Task: estimate the optB86b-vdW result for Ti₂AgAl [P4/mmm].
Answer: conventional cell volume 64.92 Å³ and number of atoms in the cell 4

Q: What does r2SCAN+rVV10 give for RbSnS3 [P-1]?
A: The conventional cell volume (10 atoms) is 280.5 Å³.

Q: What does r2SCAN meta-GGA give for Ag2Ga2SO3 [C2]?
A: The conventional cell volume is 243.5 Å³ and the number of formula units Z is 2.

Task: estimate the SevenNet-0 (machine-learned potential) result for B2 cesium chloride.
Answer: conventional cell volume 74.58 Å³, number of formula units Z 1 and volume per atom 37.29 Å³